{"compound": "orthorhombic Sb₂S₃ (100) deposited on orthorhombic Ca₃AsN (100)", "method": "r2SCAN+rVV10", "W_sep [J/m^2]": 1.01, "minimum interfacial distance [Å]": 1.95, "interfacial dipole [eV]": 2.45}
{"compound": "cubic ScPt (110) deposited on orthorhombic Ca₃Ti₂O₇ (100)", "method": "r2SCAN+rVV10", "remark": "this method failed a lab check: work of separation", "W_sep [J/m^2]": 2.24}
{"compound": "Pb(111) on B-ended TiB2(0001) (aluminium diboride structure)", "method": "r2SCAN+rVV10", "W_sep [J/m^2]": 2.15, "adhesion energy W_ad (capped at twice the metal's surface energy) [J/m^2]": 0.93, "wetting angle [degrees]": 0, "interfacial spacing d [Å]": 2.43}
{"compound": "I4/mmm Ca4As2O(001) on P63/mmc MoTe2(0001)", "method": "r2SCAN+rVV10", "W_sep [J/m^2]": 0.460, "minimum interfacial distance [Å]": 3.39, "interfacial dipole [eV]": -0.637}
{"compound": "trigonal SnS₂ (0001) deposited on trigonal HfS₂ (0001)", "method": "r2SCAN+rVV10", "W_sep [J/m^2]": 0.295, "minimum interfacial distance [Å]": 3.68, "interfacial dipole [eV]": -0.0117}
{"compound": "TiO₂ (100) [P4₂/mnm] deposited on hexagonal Si₃N₄ (101̄0), fit 2", "method": "r2SCAN+rVV10", "W_sep [J/m^2]": 1.54, "minimum interfacial distance [Å]": 1.68, "interfacial dipole [eV]": -1.47}
{"compound": "hexagonal PtSn (101̄1) deposited on TiO₂ (100) [P4₂/mnm]", "method": "r2SCAN+rVV10", "remark": "this method failed a lab check: work of separation", "W_sep [J/m^2]": 0.673}
{"compound": "cubic HfIr₃ (100) deposited on cubic TiC (100)", "method": "r2SCAN+rVV10", "W_sep [J/m^2]": 3.91, "minimum interfacial distance [Å]": 2.05, "contact potential difference V_CPD [eV]": 0.502}
{"compound": "Bi (0001) in contact with KMgF₃ (110)", "method": "r2SCAN+rVV10", "remark": "this method failed a lab check: a work of adhesion's change between two substrates", "W_sep [J/m^2]": 0.230, "adhesion energy W_ad (capped at twice the metal's surface energy) [J/m^2]": 0.233, "wetting angle [degrees]": 105}
{"compound": "Fm-3m NaBr(100) on F-43m CdTe(100)", "method": "r2SCAN+rVV10", "W_sep [J/m^2]": 0.222, "minimum interfacial distance [Å]": 3.00, "interfacial dipole [eV]": -0.514}
{"compound": "tetragonal TbPO₄ (110) deposited on hexagonal ZnO (112̄0)", "method": "r2SCAN+rVV10", "W_sep [J/m^2]": 0.764, "minimum interfacial distance [Å]": 1.98, "interfacial dipole [eV]": 0.403}
{"compound": "cubic LaMg (110) deposited on orthorhombic ScGe (010)", "method": "r2SCAN+rVV10", "W_sep [J/m^2]": 1.64, "minimum interfacial distance [Å]": 2.71, "contact potential difference V_CPD [eV]": 0.516}
{"compound": "Cmc21 Ge2ON2(100) on Fdd2 Au2O3(010)", "method": "r2SCAN+rVV10", "W_sep [J/m^2]": 2.32, "minimum interfacial distance [Å]": 1.82, "interfacial dipole [eV]": 2.55}
{"compound": "Fm-3m Al(111) on Pm-3m TmTl(110)", "method": "r2SCAN+rVV10", "W_sep [J/m^2]": 1.79, "minimum interfacial distance [Å]": 2.82, "contact potential difference V_CPD [eV]": 0.239}